## MnCrF5 (C2/c)
r2SCAN+U results
stabilization energy of the best altermagnetic state over the best non-altermagnetic state: -1.9 meV per magnetic atom

## orthorhombic CeMnO3 (cerium manganese oxide) (Pnma, orthorhombic)
r2SCAN+U results
stabilization energy of the best altermagnetic state over the best non-altermagnetic state: -34.6 meV per magnetic atom